Calculated properties

crystal	symmetry	case	theory	remark	result
Zn2SnS4	I-42m, no. 121	T/K = 600	r²SCAN	-	lattice thermal conductivity 4.5 W/(m K); isotopically pure lattice thermal conductivity 4.6 W/(m K); lattice thermal conductivity in 100 nm grains 2.6 W/(m K); lattice thermal diffusivity 2.5 mm²/s; isochoric heat capacity 1.79 MJ/(m³ K); heat capacity weighted anharmonic linewidth percent of frequency 2.8
YCuSnSe3	P21/m, no. 11	T/K = 300	r²SCAN	-	lattice thermal conductivity (a) 1.5 W/(m K); lattice thermal conductivity (b) 1.2 W/(m K); lattice thermal conductivity (c) 0.93 W/(m K)
Ti3P-type Ta3Ge	-	T/K = 300	r²SCAN	metallic, and in good metals electrons carry most of the heat; the lattice part leaves out scattering by electrons, so may be too high	lattice thermal conductivity 7.1 W/(m K); isotopically pure lattice thermal conductivity 7.1 W/(m K); lattice thermal conductivity in 100 nm grains 4.0 W/(m K); lattice thermal diffusivity 3.1 mm²/s; isochoric heat capacity 2.27 MJ/(m³ K); heat capacity weighted anharmonic linewidth percent of frequency 0.52
yttrium indate	P63cm, no. 185	T/K = 300	r²SCAN	-	lattice thermal conductivity 13 W/(m K); isotopically pure lattice thermal conductivity 13 W/(m K); lattice thermal conductivity in 100 nm grains 6.3 W/(m K); lattice thermal diffusivity 5.3 mm²/s; isochoric heat capacity 2.37 MJ/(m³ K); heat capacity weighted anharmonic linewidth percent of frequency 1.8
K2UF6	P-62m	at 300 K	r²SCAN+U	-	lattice thermal conductivity (a) 1.4 W/(m K); lattice thermal conductivity (b) 1.4 W/(m K); lattice thermal conductivity (c) 3.5 W/(m K)
CuFe2Rh3S8	R3m, no. 160	T/K = 300	r²SCAN	-	lattice thermal conductivity (a) 11 W/(m K); lattice thermal conductivity (b) 11 W/(m K); lattice thermal conductivity (c) 7.7 W/(m K)
Y3InS6	Pnnm, no. 58	T/K = 300	r²SCAN	-	lattice thermal conductivity (a) 1.0 W/(m K); lattice thermal conductivity (b) 1.1 W/(m K); lattice thermal conductivity (c) 2.6 W/(m K)
CuSbO3F	P-1, no. 2	T/K = 300	r²SCAN	-	lattice thermal conductivity (a) 8.5 W/(m K); lattice thermal conductivity (b) 6.8 W/(m K); lattice thermal conductivity (c) 8.7 W/(m K)
CaBiSe2F	P4/nmm	at 300 K	r²SCAN+rVV10	-	lattice thermal conductivity 2.5 W/(m K); isotopically pure lattice thermal conductivity 2.6 W/(m K); lattice thermal conductivity in 100 nm grains 2.1 W/(m K); lattice thermal diffusivity 1.5 mm²/s; isochoric heat capacity 1.67 MJ/(m³ K); heat capacity weighted anharmonic linewidth percent of frequency 3.5
Sr3In2As4	C2/c, no. 15	T/K = 300	r²SCAN+rVV10	-	lattice thermal conductivity 1.1 W/(m K); isotopically pure lattice thermal conductivity 1.1 W/(m K); lattice thermal conductivity in 100 nm grains 0.85 W/(m K); lattice thermal diffusivity 0.78 mm²/s; isochoric heat capacity 1.38 MJ/(m³ K); heat capacity weighted anharmonic linewidth percent of frequency 2.7
BaSrMn2O5	P4/mmm	at 600 K	r²SCAN+U	-	lattice thermal conductivity (a) 4.8 W/(m K); lattice thermal conductivity (b) 4.8 W/(m K); lattice thermal conductivity (c) 2.8 W/(m K)
α-CoV2O6	C2/m	at 300 K	r²SCAN+U	-	lattice thermal conductivity (a) 4.0 W/(m K); lattice thermal conductivity (b) 6.7 W/(m K); lattice thermal conductivity (c) 3.9 W/(m K)
ZnPdTeO6	P-31c, no. 163	T/K = 300	r²SCAN	-	lattice thermal conductivity 9.3 W/(m K); isotopically pure lattice thermal conductivity 9.4 W/(m K); lattice thermal conductivity in 100 nm grains 6.0 W/(m K); lattice thermal diffusivity 3.4 mm²/s; isochoric heat capacity 2.71 MJ/(m³ K); heat capacity weighted anharmonic linewidth percent of frequency 1.3
ZnScAlO4	Imma	at 300 K	r²SCAN	-	lattice thermal conductivity (a) 15 W/(m K); lattice thermal conductivity (b) 15 W/(m K); lattice thermal conductivity (c) 15 W/(m K)
SrNiSi2O6	C2/c	at 300 K	r²SCAN+U	-	lattice thermal conductivity (a) 6.0 W/(m K); lattice thermal conductivity (b) 4.7 W/(m K); lattice thermal conductivity (c) 7.6 W/(m K)
Sr2MgBiSb	Cmc21, no. 36	T/K = 300	r²SCAN+rVV10	-	lattice thermal conductivity (a) 2.0 W/(m K); lattice thermal conductivity (b) 1.2 W/(m K); lattice thermal conductivity (c) 1.4 W/(m K)